Task: estimate the rSCAN result for ordered In0.25Al0.5Ga0.25Sb (space group I-4, No. 82) (remark: doubtful: it includes the strain energy of another functional's geometry).
Answer: ΔE_mix vs. I-42m InAl3Sb4 and I-42m InGa3Sb4 2.448 meV/atom